First-principles data

Pd2CaSrAs2 in #164 was studied in DFT-r2SCAN, where its E_hull equals 6 meV/atom, its energy of cohesion equals 4.03 eV atom⁻¹, its density of states at the Fermi level equals 0.68 per eV per atom, its Sommerfeld constant without mass enhancement equals 9.60 mJ/(mol K²) and its D_calc equals 6.02 g/cc.
ZnRh5Mg2P2 in #127 was studied in DFT-r2SCAN, where its E_hull equals 0.0 meV/atom, its energy of cohesion equals 4.63 eV atom⁻¹, its density of states at the Fermi level equals 0.26 per eV per atom, its Sommerfeld constant without mass enhancement equals 6.0 mJ/(mol K²) and its D_calc equals 8.01 g/cc.
Within DFT-r2SCAN, CoMnRbAs2 in #119 is found to have an E_hull of 19 meV/atom, an energy of cohesion of 3.36 eV atom⁻¹, a density of states at the Fermi level of 0.28 per eV per atom, a Sommerfeld constant without mass enhancement of 3.30 mJ/(mol K²) and a D_calc of 5.11 g/cc.
Within DFT-r2SCAN, Hf2BC in #63 is found to have an E_hull of 45 meV/atom, an energy of cohesion of 7.57 eV atom⁻¹, a density of states at the Fermi level of 0.27 per eV per atom, a Sommerfeld constant without mass enhancement of 2.56 mJ/(mol K²), a D_calc of 12.28 g/cc and a spin-orbit-corrected formation energy per atom of -0.939 eV atom⁻¹.
Within DFT-r2SCAN, Zr4ZnAl in I422 is found to have an E_hull of 33 meV/atom, an energy of cohesion of 4.92 eV atom⁻¹, a density of states at the Fermi level of 0.66 per eV per atom, a Sommerfeld constant without mass enhancement of 9.30 mJ/(mol K²) and a D_calc of 6.19 g/cc.
LaSb3 in #221 was studied in r²SCAN+rVV10, where its E_hull equals 109 meV/atom, its energy of cohesion equals 3.83 eV atom⁻¹, its density of states at the Fermi level equals 0.56 per eV per atom, its Sommerfeld constant without mass enhancement equals 5.24 mJ/(mol K²), its D_calc equals 7.51 g/cc and its spin-orbit-corrected formation energy per atom equals -0.675 eV atom⁻¹.
Within DFT-r2SCAN, Zn2PdMg in #139 is found to have an E_hull of 19 meV/atom, an energy of cohesion of 2.62 eV atom⁻¹, a density of states at the Fermi level of 0.20 per eV per atom, a Sommerfeld constant without mass enhancement of 1.92 mJ/(mol K²) and a D_calc of 7.35 g/cc.
Within DFT-r2SCAN, Au3Ag2Ba8 in #65 is found to have an E_hull of 40 meV/atom, an energy of cohesion of 2.92 eV atom⁻¹, a density of states at the Fermi level of 0.87 per eV per atom, a Sommerfeld constant without mass enhancement of 26.6 mJ/(mol K²), a D_calc of 6.05 g/cc and a spin-orbit-corrected formation energy per atom of -0.432 eV atom⁻¹.
Within DFT-r2SCAN, CoTa2Si2 in #12 is found to have an E_hull of 37 meV/atom, an energy of cohesion of 6.59 eV atom⁻¹, a density of states at the Fermi level of 0.28 per eV per atom, a Sommerfeld constant without mass enhancement of 3.30 mJ/(mol K²), a D_calc of 11.37 g/cc and a spin-orbit-corrected formation energy per atom of -0.601 eV atom⁻¹.
AlPd5Sb in #123 was studied in DFT-r2SCAN, where its E_hull equals 78 meV/atom, its energy of cohesion equals 4.33 eV atom⁻¹, its density of states at the Fermi level equals 0.26 per eV per atom, its Sommerfeld constant without mass enhancement equals 4.34 mJ/(mol K²), its D_calc equals 10.02 g/cc and its spin-orbit-corrected formation energy per atom equals -0.515 eV atom⁻¹.
Within DFT-r2SCAN, CoNi4Ga5 in P4/mmm is found to have an E_hull of 49 meV/atom, an energy of cohesion of 4.08 eV atom⁻¹, a density of states at the Fermi level of 0.39 per eV per atom, a Sommerfeld constant without mass enhancement of 9.1 mJ/(mol K²) and a D_calc of 8.98 g/cc.
Y2Co2IrB6 in Cmmm was studied in DFT-r2SCAN, where its E_hull equals 31 meV/atom, its energy of cohesion equals 6.24 eV atom⁻¹, its density of states at the Fermi level equals 0.38 per eV per atom, its Sommerfeld constant without mass enhancement equals 9.9 mJ/(mol K²), its D_calc equals 7.72 g/cc and its spin-orbit-corrected formation energy per atom equals -0.606 eV atom⁻¹.
Pd6Cu5Zn in Cmmm was studied in DFT-r2SCAN, where its E_hull equals 0.0 meV/atom, its energy of cohesion equals 4.03 eV atom⁻¹, its density of states at the Fermi level equals 0.24 per eV per atom, its Sommerfeld constant without mass enhancement equals 6.7 mJ/(mol K²) and its D_calc equals 10.62 g/cc.
W4Ir5Zn in P4/mmm was studied in DFT-r2SCAN, where its E_hull equals 6 meV/atom, its energy of cohesion equals 7.21 eV atom⁻¹, its density of states at the Fermi level equals 0.41 per eV per atom, its Sommerfeld constant without mass enhancement equals 9.6 mJ/(mol K²), its D_calc equals 19.97 g/cc and its spin-orbit-corrected formation energy per atom equals -0.295 eV atom⁻¹.
Zn3NbHf2 in #123 was studied in DFT-r2SCAN, where its E_hull equals 90 meV/atom, its energy of cohesion equals 4.07 eV atom⁻¹, its density of states at the Fermi level equals 0.30 per eV per atom, its Sommerfeld constant without mass enhancement equals 4.26 mJ/(mol K²), its D_calc equals 10.45 g/cc and its spin-orbit-corrected formation energy per atom equals -0.138 eV atom⁻¹.
Within DFT-r2SCAN, GaSc3O in #194 is found to have an E_hull of 28 meV/atom, an energy of cohesion of 5.16 eV atom⁻¹, a density of states at the Fermi level of 0.59 per eV per atom, a Sommerfeld constant without mass enhancement of 6.95 mJ/(mol K²) and a D_calc of 4.41 g/cc.